- lithium tetrafluoroaluminate (LiAlF₄) in R3̄m: PET-MAD-S 1.6+D3(BJ) (machine-learned potential) unit-cell volume (hexagonal axes, 18 atoms) 168.4 Å³